{"formula": "hafnium tantalum silicide HfTa3Si2", "sg": "Fmm2", "xc": "r²SCAN", "density of states within about 0.4 eV of the Fermi level [states/eV per atom]": 0.519}
{"formula": "K2EuSiSe5", "sg": "P21/c", "xc": "PBE0", "magnetic moment [μB/atom]": 0.8}
{"formula": "Tl2HgS4", "sg": "I-4", "xc": "an optimally tuned hybrid (PBE-based)", "tuned share of exact exchange at short range [%]": 20.3, "spread of the Wannier function that it's tuned on [Å²]": 2.53}
{"formula": "LaCrS3", "sg": "Pnma", "case": "at 300 K", "xc": "r²SCAN", "lattice thermal conductivity within one 100 nm grain (a) [W/(m K)]": 2.2, "lattice thermal conductivity within one 100 nm grain (b) [W/(m K)]": 5.7, "lattice thermal conductivity within one 100 nm grain (c) [W/(m K)]": 2.3}
{"formula": "MnOsSb2O6", "sg": "P21/c", "xc": "r²SCAN+U", "energy above hull [meV/atom]": 277, "density [g/cm³]": 7.79, "formation energy with spin-orbit coupling [eV/atom]": -1.331}
{"formula": "CsCuPTeSe2", "sg": "P21/c", "xc": "HSE06", "computed least direct gap [eV]": 2.37, "computed band gap with spin-orbit coupling [eV]": 2.30}
{"formula": "KTl2NpF8", "sg": "I-4m2", "xc": "r²SCAN+U", "volume [Å³/atom]": 18}
{"formula": "niobium vanadium boride NbVB", "sg": "I4/mmm", "xc": "r²SCAN", "interband ε2 (3 eV)": 19, "interband ε2 (5 eV)": 12}
{"formula": "Cs2NaTaSe4", "sg": "Fddd", "case": "(011) surface", "xc": "r²SCAN+rVV10", "surface ionization energy [eV]": 4.7}
{"formula": "mercury vanadium oxide Hg3V2O6", "sg": "P-1", "xc": "r²SCAN+rVV10", "magnetic moment [μB/atom]": 0.0}
{"formula": "niobium telluride Nb3Te2", "sg": "I4/mmm", "case": "(001) facet", "xc": "r²SCAN+D4", "surface energy [J/m2]": 0.2}
{"formula": "Cd2SnSeS3", "sg": "Cm", "xc": "r²SCAN", "static dielectric constant": 9}
{"formula": "La-Ni-Zn-Sn compound LaNiZnSn2", "sg": "P4/nmm", "xc": "r²SCAN", "bulk modulus [GPa]": 83}
{"formula": "Ba5SrS6", "sg": "C2/m", "case": "holes", "xc": "r²SCAN + SOC", "highest power factor over relaxation time (300 K) [×10¹⁰ W/(m K² s)]": 28, "highest power factor over relaxation time (600 K) [×10¹⁰ W/(m K² s)]": 53, "highest power factor over relaxation time (900 K) [×10¹⁰ W/(m K² s)]": 65}
{"formula": "β-distrontium silicate", "sg": "P2_1/c", "xc": "r²SCAN", "static dielectric constant": 12}
{"formula": "magnesium iridium aluminum phosphide Mg2Ir5AlP2", "sg": "P4/mbm", "xc": "r²SCAN", "colour CIELAB (L*)": 79, "colour CIELAB (a*)": -1, "colour CIELAB (b*)": 7, "colour CIELAB (C*)": 7}
{"formula": "BaSrBiAsO6", "sg": "R3", "xc": "PET-OMat-S (machine-learned potential)", "remark": "without LO-TO splitting", "highest zone-center phonon [cm-1]": 647}
{"formula": "C8H10Cl2N6Zn", "sg": "C2/c", "xc": "r²SCAN+rVV10", "elastic constant (C46) [GPa]": -1.0}
{"formula": "scandium tribromide", "sg": "R-3", "case": "2D form, thickness of 4 layers", "xc": "rVV10", "cleavage energy [J/m2]": 0.3}
{"formula": "RbNb(AsO4)2", "sg": "C2/m", "xc": "r²SCAN", "formation energy [eV/atom]": -1.9}
{"formula": "CsVI3", "sg": "P63/mmc", "xc": "r²SCAN+U+rVV10", "electron mass (in the ab plane) [m_e]": 3.6, "electron mass (along c) [m_e]": 3.3}
{"formula": "RuAl3", "sg": "P63/mmc", "xc": "PBEsol", "volume [Å³/atom]": 15}
{"formula": "calcium platinum silicide CaPt5Si2", "sg": "Immm", "xc": "r²SCAN", "interband ε2 (0.5 eV)": 30, "interband ε2 (0.75 eV)": 41, "interband ε2 (1 eV)": 36, "interband ε2 (1.25 eV)": 31, "interband ε2 (1.5 eV)": 26, "interband ε2 (2 eV)": 19}
{"formula": "Ag3Mn(PO4)2", "sg": "P-1", "xc": "r²SCAN+U", "bulk over shear modulus": 2.88, "longitudinal sound speed [km/s]": 4.99, "transverse sound speed [km/s]": 2.43, "mean sound speed [km/s]": 2.73, "Debye temperature [K]": 354, "minimum lattice thermal conductivity [W/(m K)]": 1.0}